Calculated properties

Task: estimate the r2SCAN result for YAlSi₂O₇ (C2, No. 5).
Answer: cell volume (22 atoms) 240.2 Å³